SrCaH2Cl2 in #99 by r2SCAN shifted to the HSE06 gap → RI (long-wavelength limit) 1.84, ε∞ 3.40, RI at 589 nm 1.88, double refraction at long wavelengths 0.002, birefringence at 589 nm 0.000, Abbe's number 34